Simulation summary

Compound; Symmetry; Theory; Remark; Result
As1 In5 Se9; #185; r2SCAN+rVV10; -; cell volume (Z = 2) 762.9 Å³
Td-tantalum iridium telluride; -; r2SCAN+D3(BJ); -; "cell volume 638.3 Å³; number of atoms in the cell 24"
Cu1 Hg2 In1 Te4; #121; r2SCAN+rVV10; -; "unit-cell volume 515.0 Å³; number of formula units Z 2"
KNaNb2O6; R3; r2SCAN+rVV10; -; unit cell volume (hexagonal axes, 60 atoms) 748.8 Å³
LiMgTeBr; Pca21; r2SCAN+rVV10; -; "unit-cell volume 466.2 Å³; number of atoms in the cell 16"
In2 Li2 S3 Se1; #5; r2SCAN+D3(BJ)-ATM; -; "volume of the conventional unit cell 372.0 Å³; number of formula units Z 2"
F6 K1 Sr2; #71; r²SCAN; -; conventional cell volume (18 atoms) 310.9 Å³
Sr2Ag4Sn3Ge; P-4m2; r²SCAN; -; volume of the unit cell (10 atoms) 246.9 Å³
Ba2 O1 Sn1 Sr1; #123; r²SCAN; -; "unit cell volume 155.2 Å³; number of atoms in the cell 5; volume per atom 31.03 Å³"
Cu1 K1 O12 U2 V2; #7; r²SCAN; -; "unit-cell volume (Z = 2) 609.5 Å³; volume per atom 16.93 Å³"
Zn2ZrTi3O10; Cm; GGA-PBEsol; -; "volume of the unit cell 380.1 Å³; number of formula units Z 2"
PdPtNi2; P2/m; SevenNet-0 (machine-learned potential); -; "volume of the unit cell (Z = 1) 53.98 Å³; volume per atom 13.50 Å³"
Al1 Co1; #129; GGA-PBEsol; -; volume of the conventional unit cell (Z = 2) 48.75 Å³
Mg4 O8 Sn1 Ti1; #216; MACE-MPA-0 (machine-learned potential); -; "cell volume 630.2 Å³; number of formula units Z 4; volume per atom 11.25 Å³"
Ge1 Ni1 Pd1 Si1; #25; GGA-PBEsol; -; "cell volume 53.65 Å³; number of atoms in the cell 4; volume per atom 13.41 Å³"
Co4 Ga1 La1; #65; SevenNet-l3i5 (machine-learned potential); doubtful: it relaxed to a cell whose proportions differ from the given one's by over 8%; "unit-cell volume 178.4 Å³; number of atoms in the cell 12"